Calculated properties

crystal & symmetry & method & r²SCAN energy gap without spin-orbit interaction [eV] \\
\hline
MgCs6Br8 & Fm-3m & r²SCAN & 4.41 \\
GaBi2S4Cl & C2/m & r²SCAN & 1.73 \\
C9H14O5 & P21 & r²SCAN & 4.81 \\
C27H28AsI2PPd & P1 & r²SCAN & 2.20 \\
C18H42O2OsP2 & P-1 & r²SCAN & 2.44 \\
Na4NpO4(OH)3·2H2O & P-1 & r²SCAN & 1.72 \\
MgI2·8H2O & Cmce & r²SCAN & 4.46 \\
Cu2CeBaCl8 & P-3 & r²SCAN & 0.52 \\
PtLa4O7 & C2/m & r²SCAN & 0.73 \\
BiAlF6 & R-3 & r²SCAN & 6.10 \\
BaB2S4 & Cc & r²SCAN & 3.04 \\
Li6OCl4 & R-3c & r²SCAN & 4.97 \\
Pd2Y2O5 & P42/m & r²SCAN & 1.56 \\
CaSr2Br6 & P42/mnm & r²SCAN & 5.19 \\
C12H30IN6NaO6 & R-3 & r²SCAN & 4.22 \\
MgCdIn2Cl6 & P4mm & r²SCAN & 2.95 \\